Computed values

When LiAuS (space group Fddd) is calculated with r2SCAN, the cell volume (Z = 16) is 914.8 Å³ and the volume per atom is 19.06 Å³.
We ran BLYP on α-SrAl2O4 and found that its cell volume (28 atoms) is 406.3 Å³.
We ran r2SCAN on Sr2Au3Ga4Si (space group P-4m2) and found that its cell volume (10 atoms) is 209.9 Å³.
We ran r2SCAN on Pt3Ga2Ge5 (space group I4/mmm) and found that its cell volume (40 atoms) is 697.6 Å³.
When CaAl2Bi2 (space group R-3m) is calculated with N12, the cell volume (hexagonal axes) is 445.7 Å³, the number of formula units Z is 3 and the volume per atom is 29.71 Å³.
We ran PBEsol on Ga-III and found that its cell volume is 35.66 Å³ and its number of atoms in the cell is 2.
When BaGa2GeS6 (space group P1) is calculated with HSE06, the cell volume (Z = 1) is 239.0 Å³.
We ran MACE-MPA-0+D3(BJ) (machine-learned potential) on RhTeCl (space group C2/m) and found that its cell volume is 274.1 Å³ and its number of formula units Z is 4.
We ran r²SCAN+rVV10 on LiMnP (space group P4/nmm) and found that its cell volume (Z = 2) is 96.90 Å³ and its volume per atom is 16.15 Å³.
We ran r2SCAN on Ti2NiSi2 (space group P4/mbm) and found that its cell volume (Z = 2) is 137.3 Å³ and its volume per atom is 13.73 Å³.
We ran HSEsol on Cs24Sn7As2Te23 (space group P1) and found that its cell volume (56 atoms) is 2543 Å³.
When AgInSn (space group Cm) is calculated with PET-MAD-S 1.6 (machine-learned potential) (remark: doubtful), the cell volume is 137.1 Å³, the number of atoms in the cell is 6 and the volume per atom is 22.85 Å³.